DFT results

At the DFT (r2SCAN) level, Pd2TbGe2 (space group I4/mmm, No. 139) shows an unscreened intraband plasma energy of 5.51 eV, a smallest eigenvalue of the unscreened plasma frequency tensor of 4.65 eV, an energy of the lowest-lying plasmon of 14.92 eV, a negative of the ratio of the real to the imaginary part of the permittivity at 633 nm of 0.43, an absorptance averaged over the solar spectrum in the opaque limit of 41 % and a visible light transmittance of a 10 nm film of 46 %.